Simulation summary

According to DFT-r2SCAN, Sc4TaIr5 [P4/mmm, tetragonal] has a density of states at the Fermi energy including spin-orbit interaction of 0.51 per eV per atom and an E_coh (SOC) of 6.50 eV atom⁻¹.
At the DFT-r2SCAN level, CoPt3 [Pm-3m, cubic] shows a density of states at the Fermi energy including spin-orbit interaction of 0.80 per eV per atom and an E_coh (SOC) of 5.14 eV atom⁻¹.